When FrNiH (Cmcm) is calculated with DFT-HSE06 (remark: doubtful), the calculated VBM–CBM gap is 0.4 eV.

We ran DFT-r2SCAN on monoclinic CdS2O7 (P2_1/c) (300 K) and found that its heat capacity at constant volume (Cv) is 1.91 MJ/(m³ K).